BaGa2GeO6 (R-3) | DFT-LDA | electron effective mass m* 0.36 m_e